formula	space group	method	result
Mg3Rh2	P4/mbm	DFT-r2SCAN	plasma frequency 2.66 eV; rms Fermi velocity 4.80 ×10⁵ m/s; resistivity times mean free path 37.9 ×10⁻¹⁶ Ω m²; lowest plasma frequency 1.90 eV; highest plasma frequency 3.75 eV; resistivity times mean free path along best axis 20.4 ×10⁻¹⁶ Ω m²
Zr2Rh2Cu2InAl	P-4m2	DFT-r2SCAN	plasma frequency 3.84 eV; rms Fermi velocity 3.75 ×10⁵ m/s; resistivity times mean free path 12.9 ×10⁻¹⁶ Ω m²
Ca3Ru2Ge7	Cmmm	DFT-r2SCAN	plasma frequency 4.02 eV; rms Fermi velocity 5.55 ×10⁵ m/s; resistivity times mean free path 17.7 ×10⁻¹⁶ Ω m²; lowest plasma frequency 2.38 eV; highest plasma frequency 4.80 eV; resistivity times mean free path along best axis 12.2 ×10⁻¹⁶ Ω m²
Ca2Ni3Al9	Cmcm	DFT-r2SCAN	plasma frequency 3.01 eV; rms Fermi velocity 5.42 ×10⁵ m/s; resistivity times mean free path 31.2 ×10⁻¹⁶ Ω m²; lowest plasma frequency 2.10 eV; highest plasma frequency 3.41 eV; resistivity times mean free path along best axis 24.7 ×10⁻¹⁶ Ω m²